Formula & Space group & Functional & Result \\
\hline
orthorhombic Ni3 Pt3 Sc2 & Pmmm & r2SCAN & elastic constant C11 283 GPa; elastic constant C12 147 GPa; elastic constant C13 140 GPa; elastic constant C22 285 GPa; elastic constant C23 134 GPa; elastic constant C33 269 GPa \\
rhombohedral C1 N1 Ti1 Zr1 & R3m & r2SCAN & elastic constant C11 496 GPa; elastic constant C12 131 GPa; elastic constant C13 140 GPa; elastic constant C33 492 GPa; elastic constant C44 188 GPa; elastic constant C14 1.3 GPa \\
orthorhombic Sc3 Te4 & Cmmm & r2SCAN+rVV10 & elastic constant C44 28.5 GPa; elastic constant C55 47.4 GPa; elastic constant C66 28.2 GPa \\
monoclinic N3 P1 Si1 & Cc & r2SCAN & elastic constant C46 -1.3 GPa \\
CaC2-type LuC2 & I4/mmm & r2SCAN & elastic constant C11 218 GPa; elastic constant C12 83.0 GPa; elastic constant C13 24.3 GPa; elastic constant C33 549 GPa; elastic constant C44 10.1 GPa; elastic constant C66 101 GPa \\
monoclinic Cu3 Ni2 Zn4 & C2/m & r2SCAN & elastic constant C46 -10.8 GPa \\
monoclinic C₄H₅N₉Zn & P2₁/c & r2SCAN+rVV10 & elastic constant C46 -0.9 GPa \\
V5Mo4Ru & P4/mmm & r2SCAN & elastic constant C11 430 GPa; elastic constant C12 156 GPa; elastic constant C13 154 GPa; elastic constant C33 422 GPa; elastic constant C44 51.3 GPa; elastic constant C66 66.2 GPa \\
orthorhombic As1 S6 Sb3 & Pmc2₁ & r2SCAN+rVV10 & elastic constant C11 103 GPa; elastic constant C12 24.6 GPa; elastic constant C13 18.0 GPa; elastic constant C22 38.5 GPa; elastic constant C23 15.2 GPa; elastic constant C33 29.9 GPa \\
tetragonal As2 Ir1 La2 O2 Pd1 & P4̄m2 & r2SCAN & elastic constant C11 177 GPa; elastic constant C12 59.3 GPa; elastic constant C13 70.3 GPa; elastic constant C33 111 GPa; elastic constant C44 38.2 GPa; elastic constant C66 21.6 GPa \\
rhombohedral Pt2 Rb1 S3 & R3̄m & r2SCAN & elastic constant C11 97.5 GPa; elastic constant C12 32.9 GPa; elastic constant C13 17.2 GPa; elastic constant C33 37.6 GPa; elastic constant C44 8.0 GPa; elastic constant C14 -1.8 GPa \\
C4H3AgN2O & P21/c & r2SCAN+rVV10 & elastic constant C11 41.8 GPa; elastic constant C12 21.9 GPa; elastic constant C13 48.5 GPa; elastic constant C22 40.9 GPa; elastic constant C23 31.0 GPa; elastic constant C33 92.9 GPa \\